Simulation summary

At the r2SCAN+rVV10 level, ordered InAs0.75P0.25 in P-43m, No. 215 shows an EFG tensor eigenvalue Vzz for In of -0.76 ×10²¹ V/m², an EFG asymmetry parameter η at the In site of 0.00, a magnitude of the In quadrupole coupling constant of 14.2 MHz, a highest-frequency In NQR line of 2.37 MHz, an EFG tensor eigenvalue Vzz for As of -1.32 ×10²¹ V/m² and an EFG asymmetry parameter η at the As site of 0.00.
At the r2SCAN+U level, ordered Ba0.5Sr0.5CuO2 in P4/mmm, No. 123 shows an EFG tensor eigenvalue Vzz for O of 13.2 ×10²¹ V/m², an EFG asymmetry parameter η at the O site of 0.51, a magnitude of the O quadrupole coupling constant of 8.18 MHz and a highest-frequency O NQR line of 2.35 MHz.
According to DFT-r2SCAN, NiZn2Zr in Pmmn, No. 59 has an EFG tensor eigenvalue Vzz for Zr of -5.04 ×10²¹ V/m², an EFG asymmetry parameter η at the Zr site of 0.68, a magnitude of the Zr quadrupole coupling constant of 21.5 MHz, a highest-frequency Zr NQR line of 5.98 MHz, an EFG tensor eigenvalue Vzz for Ni of -0.72 ×10²¹ V/m² and an EFG asymmetry parameter η at the Ni site of 0.22.
At the DFT-r2SCAN level, Yb2MgReO6 in P21/c shows an EFG tensor eigenvalue Vzz for Mg of -0.25 ×10²¹ V/m², an EFG asymmetry parameter η at the Mg site of 0.78, a magnitude of the Mg quadrupole coupling constant of 1.22 MHz, a highest-frequency Mg NQR line of 0.335 MHz, an EFG tensor eigenvalue Vzz for Re of 5.78 ×10²¹ V/m² and an EFG asymmetry parameter η at the Re site of 0.35.
At the r2SCAN+rVV10 level, C12H17ClN2OS in P-1, No. 2 shows an EFG tensor eigenvalue Vzz for O of 14.5 ×10²¹ V/m², an EFG asymmetry parameter η at the O site of 0.71, a magnitude of the O quadrupole coupling constant of 8.95 MHz, a highest-frequency O NQR line of 2.48 MHz, an EFG tensor eigenvalue Vzz for S of -21.6 ×10²¹ V/m² and an EFG asymmetry parameter η at the S site of 0.90.
At the DFT-r2SCAN level, Ba2O6PaTl in C2/m, No. 12 shows an EFG tensor eigenvalue Vzz for Tl of -3.29 ×10²¹ V/m², an EFG asymmetry parameter η at the Tl site of 0.09, an EFG tensor eigenvalue Vzz for Ba of -6.72 ×10²¹ V/m², an EFG asymmetry parameter η at the Ba site of 0.61, a magnitude of the Ba quadrupole coupling constant of 38.4 MHz and a highest-frequency Ba NQR line of 20.3 MHz.